Calculated properties

* zinc-blende BP (F-43m): HSE06+D3 net magnetic moment 0.0 μB per atom
* gallium(III) sulfide (Ga2S3) (Imm2, #44), Sn_Ga defect, in the growth that favours it most: r²SCAN with HSE06 band edges formation energy with Fermi level at valence band top (charge +1) -0.02 eV, formation energy with Fermi level at valence band top (charge 0) 1.43 eV, formation energy with Fermi level at valence band top (charge -1) 2.90 eV
* NdO2Rb (R-3m, #166), electrons in the conduction band: r²SCAN + spin-orbit coupling Seebeck coefficient at 900 K (doping 1e+18 per cm³) -677 μV/K, Seebeck coefficient at 900 K (doping 1e+19 per cm³) -479 μV/K, Seebeck coefficient at 900 K (doping 1e+20 per cm³) -284 μV/K, Seebeck coefficient at 900 K (doping 1e+21 per cm³) -115 μV/K
* Sr2InReO6 (P21/c), (010) surface, 11.5 Å film: PBEsol (remark: doubtful: two programs disagree under PBEsol) net magnetic moment 0.2 μB per atom